DFT results

crystal, space group, method, result
RbNaZn2As2, P-3m1, GAM, cell volume V (6 atoms) 164.1 Å³; volume per atom 27.35 Å³
Ti2Mo3WC3, P3m1, hybrid DFT (HSE06), unit-cell volume 110.6 Å³; number of formula units Z 1
Al3InGa2N6, P3m1, PET-OMAD-S (machine-learned potential), unit cell volume 138.8 Å³; number of atoms in the cell 12
NbAlN2, P3m1, PET-OMat-S (machine-learned potential), conventional cell volume (Z = 1) 48.19 Å³
MgAu2Zn6, C2/m, DFT (r2SCAN), unit cell volume (Z = 2) 287.8 Å³
VAu3, P4/nmm, DFT (r2SCAN), volume of the unit cell 132.5 Å³; number of formula units Z 2
β-PbO2, -, DFT (LDA), conventional cell volume (Z = 2) 85.73 Å³
AgCuAs2S2, Pmn2_1, MACE-MPA-0 (machine-learned potential), unit cell volume (Z = 2) 265.1 Å³
Sc2ZrN3, Immm, r²SCAN+SOC, unit cell volume 138.9 Å³; number of atoms in the cell 12; volume per atom 11.58 Å³
CsK2ZrBr8, P2/m, r²SCAN+rVV10, unit cell volume 460.8 Å³; number of atoms in the cell 12
ThCr2Si2-type LaCo2Si2, I4/mmm, WC, volume of the unit cell 157.3 Å³; number of atoms in the cell 10
RbTh2P3, P-3m1, r²SCAN+rVV10, cell volume V (Z = 1) 177.0 Å³
LiYb2OsO6, P2_1/c, DFT (r2SCAN), cell volume 222.0 Å³; number of formula units Z 2
TiMnGe, P-62m, DFT (r2SCAN), volume of the unit cell 137.2 Å³; number of formula units Z 3
La4CoO8, Cmmm, r²SCAN+U, unit cell volume 358.5 Å³; number of atoms in the cell 26; volume per atom 13.79 Å³
MgTiFe4, F-43m, SevenNet-0 (machine-learned potential), cell volume V 310.1 Å³; number of formula units Z 4